Computed values

1. calcite-type MgCO₃, evaluated at temperature T = 300 K: r2SCAN meta-GGA median free path (heat carriers) 22 nm, median speed (heat carriers) 4.0 km/s, median lifetime (heat carriers) 5.6 ps
2. CdZn2Se3 (Cc), at 300 K: r²SCAN+rVV10 median free path (heat carriers) 160 nm, median speed (heat carriers) 2.2 km/s, median lifetime (heat carriers) 65 ps
3. AgSc5Te8 (F-43m), at 300 K: r²SCAN+rVV10 median free path (heat carriers) 69 nm, median speed (heat carriers) 1.5 km/s, median lifetime (heat carriers) 28 ps
4. GaIrTiMg (F4̄3m), evaluated at temperature T = 600 K: r2SCAN meta-GGA median free path (heat carriers) 4.0 nm, median speed (heat carriers) 2.2 km/s, median lifetime (heat carriers) 1.8 ps
5. Ga₂MgS₄ (R3̄m), evaluated at temperature T = 600 K: r²SCAN+rVV10 median free path (heat carriers) 27 nm, median speed (heat carriers) 2.7 km/s, median lifetime (heat carriers) 8.5 ps
6. Ac₃CsF₁₀ (Fm3̄m), evaluated at temperature T = 300 K: r2SCAN meta-GGA median free path (heat carriers) 32 nm, median speed (heat carriers) 1.8 km/s, median lifetime (heat carriers) 9.9 ps
7. BiCa₂ (I4/mmm), evaluated at temperature T = 600 K: r²SCAN+rVV10 median free path (heat carriers) 17 nm, median speed (heat carriers) 2.2 km/s, median lifetime (heat carriers) 7.9 ps
8. NaP₄N₇ (C2/c), evaluated at temperature T = 300 K: r2SCAN meta-GGA median free path (heat carriers) 90 nm, median speed (heat carriers) 4.6 km/s, median lifetime (heat carriers) 17 ps
9. ZnMg₂O₃ (P3̄m1), evaluated at temperature T = 300 K: r2SCAN meta-GGA median free path (heat carriers) 13 nm, median speed (heat carriers) 4.4 km/s, median lifetime (heat carriers) 3.9 ps
10. MgSrB₂O₅ (P2₁/c), evaluated at temperature T = 300 K: r2SCAN meta-GGA median free path (heat carriers) 18 nm, median speed (heat carriers) 2.9 km/s, median lifetime (heat carriers) 5.2 ps
11. Cu2ZnSiSe2S2 (Fmm2), at 600 K: r2SCAN meta-GGA median free path (heat carriers) 55 nm, median speed (heat carriers) 2.5 km/s, median lifetime (heat carriers) 18 ps
12. Ca₂SiB₂O₇ (P4̄2₁m), evaluated at temperature T = 600 K: r2SCAN meta-GGA median free path (heat carriers) 19 nm, median speed (heat carriers) 4.9 km/s, median lifetime (heat carriers) 3.1 ps
13. CrSe2 (P63/mmc), at 600 K: r²SCAN+rVV10 median free path (heat carriers) 44 nm, median speed (heat carriers) 2.6 km/s, median lifetime (heat carriers) 15 ps
14. Al₃O₃N (R3̄m), evaluated at temperature T = 300 K: r2SCAN meta-GGA median free path (heat carriers) 100 nm, median speed (heat carriers) 6.6 km/s, median lifetime (heat carriers) 15 ps
15. Co₂NiSiO₄ (Cm), evaluated at temperature T = 300 K: r²SCAN+U median free path (heat carriers) 32 nm, median speed (heat carriers) 2.9 km/s, median lifetime (heat carriers) 9.7 ps
16. barytocalcite BaCaC₂O₆, evaluated at temperature T = 300 K: r2SCAN meta-GGA median free path (heat carriers) 8.5 nm, median speed (heat carriers) 2.3 km/s, median lifetime (heat carriers) 4.1 ps
17. Pt₃FeO₈ (P6₃mc), evaluated at temperature T = 600 K: r2SCAN meta-GGA median free path (heat carriers) 52 nm, median speed (heat carriers) 2.8 km/s, median lifetime (heat carriers) 14 ps
18. HfLa₂SrO₆ (R3), evaluated at temperature T = 600 K: r2SCAN meta-GGA median free path (heat carriers) 28 nm, median speed (heat carriers) 2.6 km/s, median lifetime (heat carriers) 8.5 ps
19. Al₄GeO₈ (C2/m), evaluated at temperature T = 300 K: r2SCAN meta-GGA median free path (heat carriers) 51 nm, median speed (heat carriers) 4.7 km/s, median lifetime (heat carriers) 10 ps
20. MgAl2S4 (Pnma), at 600 K: r2SCAN meta-GGA median free path (heat carriers) 15 nm, median speed (heat carriers) 3.6 km/s, median lifetime (heat carriers) 3.5 ps
21. InVO(PO4) (P-1), at 300 K: r²SCAN+U median free path (heat carriers) 52 nm, median speed (heat carriers) 3.2 km/s, median lifetime (heat carriers) 14 ps
22. Y₂BaTe₄ (Pnma), evaluated at temperature T = 600 K: r²SCAN+rVV10 median free path (heat carriers) 11 nm, median speed (heat carriers) 1.7 km/s, median lifetime (heat carriers) 6.5 ps
23. Ga₂Se₂S (Imm2), evaluated at temperature T = 600 K: r²SCAN+rVV10 median free path (heat carriers) 29 nm, median speed (heat carriers) 2.1 km/s, median lifetime (heat carriers) 12 ps